Computed values

SrCoAs2O7 [P21/c] by r2SCAN+U => maximum integrated spin magnetization within an atomic sphere 2.57 Bohr magnetons, energy difference E<sub>non</sub>-AM − E<sub>AM</sub> between the most stable non-altermagnetic and altermagnetic orders -0.1 meV per magnetic atom
monoclinic BiPd<sub>2</sub>F<sub>8</sub> [C2/m, no. 12] by r2SCAN+rVV10 => maximum integrated spin magnetization within an atomic sphere 0.30 Bohr magnetons
triclinic La<sub>2</sub>V<sub>2</sub>N<sub>5</sub> [P1, no. 1] by DFT (r2SCAN) => maximum integrated spin magnetization within an atomic sphere 0.56 Bohr magnetons, energy difference E<sub>non</sub>-AM − E<sub>AM</sub> between the most stable non-altermagnetic and altermagnetic orders -95 meV per magnetic atom
antifluorite K<sub>2</sub>ReBr<sub>6</sub> [Fm-3m, no. 225] by r2SCAN+rVV10 => maximum integrated spin magnetization within an atomic sphere 1.96 Bohr magnetons
tetragonal VFe<sub>2</sub>Ni<sub>9</sub> [P4/mmm, no. 123] by DFT (r2SCAN) => maximum integrated spin magnetization within an atomic sphere 3.25 Bohr magnetons
monoclinic ZnMnGa<sub>4</sub>S<sub>8</sub> [C2, no. 5] by DFT (r2SCAN) => maximum integrated spin magnetization within an atomic sphere 4.18 Bohr magnetons
LiYUSe4 [Imma] by r2SCAN+rVV10 => maximum integrated spin magnetization within an atomic sphere 2.01 Bohr magnetons
TlHg2MnCl8 [P-1] by r2SCAN+U+rVV10 => maximum integrated spin magnetization within an atomic sphere 3.74 Bohr magnetons
orthorhombic MnCoB<sub>3</sub> [Cmcm, no. 63] by DFT (r2SCAN) => maximum integrated spin magnetization within an atomic sphere 2.59 Bohr magnetons
tetragonal SrCoAs<sub>2</sub> [P4/nmm, no. 129] by DFT (r2SCAN) => maximum integrated spin magnetization within an atomic sphere 1.13 Bohr magnetons
tetragonal CrRh<sub>6</sub>Cu [P4/mmm, no. 123] by DFT (r2SCAN) => maximum integrated spin magnetization within an atomic sphere 2.47 Bohr magnetons
tetragonal HfZrTiIn [P4/nmm, no. 129] by DFT (r2SCAN) => maximum integrated spin magnetization within an atomic sphere 0.53 Bohr magnetons
Ca2FeAlPO3 [P4/nmm] by DFT (r2SCAN) => maximum integrated spin magnetization within an atomic sphere 2.26 Bohr magnetons
monoclinic CaCuSiO<sub>4</sub>·H<sub>2</sub>O [P2<sub>1</sub>/c, no. 14] by r2SCAN+U => maximum integrated spin magnetization within an atomic sphere 0.70 Bohr magnetons, energy difference E<sub>non</sub>-AM − E<sub>AM</sub> between the most stable non-altermagnetic and altermagnetic orders -1.2 meV per magnetic atom
hexagonal Mn<sub>2</sub>Sn [P6<sub>3</sub>/mmc, no. 194] by DFT (r2SCAN) => maximum integrated spin magnetization within an atomic sphere 4.04 Bohr magnetons, energy difference E<sub>non</sub>-AM − E<sub>AM</sub> between the most stable non-altermagnetic and altermagnetic orders -158 meV per magnetic atom
orthorhombic KNiAsO<sub>4</sub>·H<sub>2</sub>O [Pmn2<sub>1</sub>, no. 31] by r2SCAN+U => maximum integrated spin magnetization within an atomic sphere 1.71 Bohr magnetons, average spin splitting in the highest 1 eV of occupied states 0.006 eV, avg. spin splitting (CBM to CBM + 1 eV) 0.010 eV, energy difference E<sub>non</sub>-AM − E<sub>AM</sub> between the most stable non-altermagnetic and altermagnetic orders 0.0 meV per magnetic atom
cubic Rb<sub>4</sub>U<sub>3</sub>NpO<sub>12</sub> [Im-3m, no. 229] by r2SCAN+U => maximum integrated spin magnetization within an atomic sphere 1.90 Bohr magnetons
monoclinic Tl<sub>3</sub>USn<sub>2</sub>S<sub>6</sub> [C2/m, no. 12] by r2SCAN+rVV10 => maximum integrated spin magnetization within an atomic sphere 1.24 Bohr magnetons
MnAu12Zn3 [P-6m2] by DFT (r2SCAN) => maximum integrated spin magnetization within an atomic sphere 4.39 Bohr magnetons
KUBr6 [Cc] by r2SCAN+rVV10 => maximum integrated spin magnetization within an atomic sphere 1.20 Bohr magnetons, energy difference E<sub>non</sub>-AM − E<sub>AM</sub> between the most stable non-altermagnetic and altermagnetic orders -0.3 meV per magnetic atom
Co2HfAl [Fm-3m] by DFT (r2SCAN) => maximum integrated spin magnetization within an atomic sphere 1.17 Bohr magnetons
monoclinic Gd<sub>4</sub>N<sub>2</sub>Se<sub>3</sub> [C2/m, no. 12] by DFT (r2SCAN) => maximum integrated spin magnetization within an atomic sphere 6.84 Bohr magnetons
monoclinic Zr<sub>4</sub>FeNiAs<sub>2</sub> [Pm, no. 6] by DFT (r2SCAN) => maximum integrated spin magnetization within an atomic sphere 2.08 Bohr magnetons
orthorhombic Gd<sub>2</sub>SnS<sub>5</sub> [Pbam, no. 55] by DFT (r2SCAN) => maximum integrated spin magnetization within an atomic sphere 6.98 Bohr magnetons, energy difference E<sub>non</sub>-AM − E<sub>AM</sub> between the most stable non-altermagnetic and altermagnetic orders -3.8 meV per magnetic atom